First-principles data

- tetragonal BST 50/50 in P4/mmm, tetragonal: DFT (PBEsol) cell volume V (10 atoms) 122.2 Å³
- BeCdZn2Te4 in R3m: DFT (PBEsol) cell volume V (hexagonal axes, Z = 3) 669.8 Å³, volume per atom 27.91 Å³
- stannite Ag2CdGeSe4: DFT (PBEsol) cell volume V 411.2 Å³, number of atoms in the cell 16
- orthorhombic Fe2Co2Ni3 intermetallic in Cmmm, orthorhombic: DFT (PBEsol) cell volume V (Z = 2) 150.2 Å³, volume per atom 10.73 Å³
- tetragonal CaMgZn2Al intermetallic in I-4m2, tetragonal: PET-OMat-S (machine-learned potential) cell volume V (Z = 2) 209.9 Å³
- tetragonal Ge5Te2S8 in I-4, tetragonal: r2SCAN meta-GGA cell volume V 1615 Å³, number of formula units Z 4
- MnFe3Pt12 in Im-3m: MACE-MPA-0 (machine-learned potential) (remark: not the ground state) cell volume V (32 atoms) 481.0 Å³
- antifluorite dirubidium telluride in Fm-3m, cubic: r2SCAN meta-GGA cell volume V (12 atoms) 625.4 Å³, volume per atom 52.12 Å³
- Sc2ZrNbGe2 in P-4m2: HSE06 hybrid DFT cell volume V (Z = 1) 119.5 Å³
- CsAu in P63/mmc: r2SCAN meta-GGA cell volume V 191.1 Å³, number of atoms in the cell 4, volume per atom 47.77 Å³
- tetragonal nickel cobalt molybdenum sulfide NiCoMoS4 in P-4m2, tetragonal: r2SCAN+rVV10 cell volume V (Z = 4) 432.0 Å³
- trigonal MgLuPt2Al2 intermetallic in P-3m1, trigonal: mBEEF cell volume V (6 atoms) 102.7 Å³
- tetragonal scandium iron aluminum carbide Sc2FeAlC in P4/mmm, tetragonal: HSE06 hybrid DFT cell volume V 74.15 Å³, number of formula units Z 1, volume per atom 14.83 Å³
- orthorhombic Mn2SiO6 in Pnnm, orthorhombic: HSE06 hybrid DFT cell volume V 155.5 Å³, number of formula units Z 2, volume per atom 8.640 Å³
- orthorhombic YAuAgIn intermetallic in Imm2, orthorhombic: SevenNet-l3i5 (machine-learned potential) cell volume V (8 atoms) 171.0 Å³, volume per atom 21.37 Å³
- rhombohedral W4Nb3 intermetallic in R3m, rhombohedral: r2SCAN meta-GGA cell volume V (hexagonal axes, 21 atoms) 349.6 Å³
- rhombohedral SbGaSe2Te in R3m, rhombohedral: r2SCAN+D3(BJ) cell volume V (hexagonal axes) 422.5 Å³, number of atoms in the cell 15
- SmTlSe2 in R-3m: PBEsol+U cell volume V (hexagonal axes, Z = 3) 342.8 Å³
- tetragonal ruthenium titanium tantalum oxide RuTiTaO6 in P42nm, tetragonal: r2SCAN meta-GGA cell volume V 198.7 Å³, number of formula units Z 2
- rhombohedral Sr2Zn15Al2 intermetallic in R-3m, rhombohedral: r2SCAN meta-GGA cell volume V (hexagonal axes) 947.3 Å³, number of atoms in the cell 57, volume per atom 16.62 Å³
- orthorhombic iridium palladium silicide Ir3Pd2Si3 in Pbam, orthorhombic: DFT (PBE) cell volume V 225.6 Å³, number of formula units Z 2, volume per atom 14.10 Å³
- monoclinic Ga3AlNAs3 in Pm, monoclinic: HSE06 hybrid DFT cell volume V 153.3 Å³, number of formula units Z 1
- Mn in Im-3m: r2SCAN meta-GGA cell volume V (2 atoms) 29.90 Å³, volume per atom 14.95 Å³
- cubic NiPdGaAl intermetallic in F-43m, cubic: DFT (PBEsol) cell volume V 208.8 Å³, number of formula units Z 4, volume per atom 13.05 Å³
- shandite Ni3Pb2S2: r2SCAN meta-GGA cell volume V (hexagonal axes) 373.4 Å³, number of atoms in the cell 21
- CrB-type scandium monosilicide: CHGNet 0.3.0 (machine-learned potential) cell volume V 146.3 Å³, number of atoms in the cell 8
- beta-CsBiS2 in P21/c: r2SCAN+rVV10 cell volume V (Z = 4) 531.8 Å³
- tetragonal Mg2AgAu4 intermetallic in I4/mmm, tetragonal: TM cell volume V (14 atoms) 257.5 Å³
- orthorhombic ThZnAsN in Cmc21, orthorhombic: HSE06+D3 cell volume V 308.0 Å³, number of atoms in the cell 16
- CsNa2Cu3P2 in R-3m: HSEsol cell volume V (hexagonal axes) 521.5 Å³, number of atoms in the cell 24
- tetragonal InAl4Sb3As2 in I-4m2, tetragonal: MS1 cell volume V (20 atoms) 564.0 Å³
- La2YGaO6 in Cmc21: r2SCAN meta-GGA cell volume V 598.0 Å³, number of atoms in the cell 40